Calculated properties

r2SCAN gives 3R-tantalum disulfide a transparency bandwidth above the lowest plasmon energy of 0.78 eV, an energy width of the hyperbolic regime of 0.71 eV, a CIELAB chroma of 8, a CIELAB lightness of 55, a CIELAB a* of 3 and a b* of -7.

r2SCAN predicts that Sn3SbO8 (Immm) has a transparency bandwidth above the lowest plasmon energy of 3.48 eV, an energy width of the hyperbolic regime of 0.31 eV, a CIELAB chroma of 21, a CIELAB lightness of 27, a CIELAB a* of 21 and a b* of -3.

r2SCAN+rVV10 predicts that GaHfN₂ (P3m1) has a transparency bandwidth above the lowest plasmon energy of 0.00 eV, an energy width of the hyperbolic regime of 0.62 eV, a CIELAB chroma of 42, a CIELAB lightness of 73, a CIELAB a* of -5 and a b* of 41.